First-principles data

SevenNet-0+D3(BJ) (machine-learned potential) run on cubic CoGa2O4 in Fd-3m finished: unit cell volume (56 atoms) = 596.1 Å³
DFT-PBEsol run on tetragonal MoPtPdNi in P4mm finished: unit cell volume (4 atoms) = 54.93 Å³